Computed values

Sr2MgP2 [Ibam]; r²SCAN+rVV10, with polar phonons by Feynman's polaron; large-polaron mass m_pol (electrons) 0.491 mₑ; Fröhlich polaron mass for holes 0.651 mₑ